DFT results

r2SCAN+rVV10 run on Mo2Se2Te4W (P-6m2) finished: average partial charge on tungsten by Bader partitioning = 1.21 e, average partial charge on molybdenum by Bader partitioning = 0.65 e, average partial charge on tellurium by Bader partitioning = -0.32 e, average partial charge on selenium by Bader partitioning = -0.62 e
r²SCAN run on AlAuS2 (C2/c) finished: calculated Eg = 1.12 eV
r2SCAN+rVV10 run on C7H7KO6S (P-1) finished: elastic constant C44 = 3.7 GPa, elastic constant C55 = 8.0 GPa, elastic constant C66 = 10.7 GPa, elastic constant C14 = -0.3 GPa, elastic constant C15 = -4.2 GPa, elastic constant C16 = -0.5 GPa
r2SCAN+rVV10 run on P63mc CdS(10-10) on I4/mmm Nd2O2Te(101) finished: work of separation = 1.03 J/m^2, minimum atom–atom distance between film and substrate = 2.22 angstrom, interface dipole = 1.96 eV
r2SCAN+rVV10 run on (C4H4N2)(C2I2) (P-1), (1-10) surface finished: surface ionization potential (IP) = 5.69 eV
HSE06 run on Br6La4Si (Pbam) finished: calculated Eg = 0.00 eV
r²SCAN run on Tc5Si (C2/m), (201) surface finished: E_surf = 2.58 J/m^2
r2SCAN+rVV10 run on BaSiN2 (010) [Cmce]/OsAs2 (010) [Pnnm] junction finished: work of separation = 0.677 J/m^2, minimum atom–atom distance between film and substrate = 3.32 angstrom, interface dipole = -3.40 eV
PET-OMat-S (machine-learned potential) run on BiF6Tl (Fm-3m), -1.2% strain applied along the [001] axis finished: E_strained − E_unstrained = 1.655 meV atom⁻¹, longitudinal stress in uniaxial tension (+) or compression (−) = -2.035 GPa
HSE06 run on LaSiZn (P63/mmc) (remark: without LO-TO splitting) finished: ω_max(Γ) = 327 cm⁻¹
PBEsol run on Sc6Zr2O (C2/m) finished: average DOS within approximately ±0.2 eV of the Fermi level = 1.397 states/eV per atom, polycrystalline shear modulus in the Voigt-Reuss-Hill approximation = 28.72 GPa, modulus of elasticity (Hill average) = 76.16 GPa, Hill-averaged Poisson ratio = 0.326, vL (polycrystal) = 5.123 km s⁻¹, transverse sound velocity vt of the polycrystalline aggregate = 2.603 km s⁻¹
r2SCANh run on alpha-Sn2P2O7 (P21/c) finished: formation enthalpy = -2.06 eV per atom
HSE06 run on TiNb2V (F-43m) finished: calculated Eg = 0.00 eV
r2SCAN+rVV10 run on AlGaN2 (100) [Pmc21] [wurtzite (11-20)]/Si3N4 (10-10) [P31c] junction finished: work of separation = 2.98 J/m^2, minimum atom–atom distance between film and substrate = 1.78 angstrom, interface dipole = -2.48 eV
r²SCAN run on Ca3In2Sn4 (C2/m) finished: distance between the nearest indium and tin atoms = 2.88 angstrom, minimum Sn–Sn interatomic distance = 2.92 angstrom, distance between the nearest calcium and tin atoms = 3.17 angstrom
r2SCAN+SOC run on C2Ge2Si3 (R3m), P = 2 GPa finished: cell volume per atom = 14.7 Å^3/atom
PBE0 run on rutile O2Sn, vacancy–niobium defect pair (VO–NbSn) finished: metastable (3+/2+) level relative to the valence band maximum = 2.70 eV, metastable (2+/+) level relative to the valence band maximum = 2.63 eV
r2SCAN+rVV10 run on CaGeSe2 (P21/m) finished: b-axis electron effective mass = 0.24 m_e, a-axis electron effective mass = 0.25 m_e, out-of-plane (⊥ ab) electron effective mass m* = 4.3 m_e
r²SCAN run on SrMgPdZn (R3m) finished: shear modulus of elasticity = 17.7 GPa, modulus of elasticity = 46.9 GPa, Poisson's ratio = 0.32, density = 4.81 g/cm^3, bulk modulus under hydrostatic loading = 41.7 GPa, universal anisotropic index = 0.66
r2SCAN with HSE06 band edges run on stannite-type Cu2S4SiZn, phosphorus dopant on a silicon site (PSi) finished: luminescence band width at 300 K for capture of a hole by the defect with charge 0 = 0.39 eV
r2SCAN, with independent particles run on Ba2FeReO6 (Fm-3m) finished: film k at 365 nm = 0.38, film RI at 365 nm = 2.72
r²SCAN run on BaCoN (Pnma) finished: total magnetic moment per atom = 0.00 μB/atom
r²SCAN run on AsDy (Fm-3m) finished: electronic DOS at the Fermi energy = 0.083 per eV per atom
r2SCAN+rVV10 run on Bi5S8Tl (Cm) finished: E above hull = 62 meV atom⁻¹, crystal binding energy relative to isolated atoms = 3.24 eV per atom, density = 6.19 g/cm^3, formation energy with SOC = -0.275 eV per atom
SCAN run on Cr2O3 (R-3c) (remark: in its own antiferromagnetic order) finished: total magnetic moment per atom = 0.00 μB/atom
the study of adsorption in HSE06 (starting from r2SCAN's structures) run on NiCu2Zn (P4/mmm), (111) surface finished: adsorption energy E_ads of H at the HSE06 level = -0.72 eV
r²SCAN run on GeO8Si3 (P3221) finished: square root of the per-axis mean-square displacement (MSD) of Ge at 0 K = 0.037 angstrom, square root of the per-axis mean-square displacement (MSD) of Si at 0 K = 0.042 angstrom, square root of the per-axis mean-square displacement (MSD) of O at 0 K = 0.060 angstrom
r²SCAN run on Tb2Ni2Al (Immm) finished: elastic constant C11 = 160 GPa, elastic constant C12 = 65.5 GPa, elastic constant C13 = 82.7 GPa, elastic constant C22 = 162 GPa, elastic constant C23 = 57.7 GPa, elastic constant C33 = 138 GPa
r2SCAN+rVV10 run on P63/mcm Ti5Si3(10-10) on P2/c Lu2WO6(001) finished: minimum atom–atom distance between film and substrate = 1.82 angstrom
r²SCAN run on MgP4Ru6 (P-6m2) finished: ruthenium 4d occupation number per atom = 7.4, normalized first moment of the occupied Ru 4d projected density of states about EF = -2.83 eV, phosphorus 3p occupation number per atom = 3.4, normalized first moment of the occupied P 3p projected density of states about EF = -5.20 eV
LDA+U run on Co2PdSiO4 (Fmm2), +1.5% biaxial strain in the (001) plane finished: maximum spin magnetic moment on a single atom = 2.602 Bohr magnetons
r2SCAN + spin-orbit coupling run on AsGaO4 (C2221), electrons in the conduction band finished: thermopower at 300 K for a doping level of 1e+18 cm⁻³ = -394 μV K⁻¹, thermopower at 300 K for a doping level of 1e+19 cm⁻³ = -205 μV K⁻¹, thermopower at 300 K for a doping level of 1e+20 cm⁻³ = -64 μV K⁻¹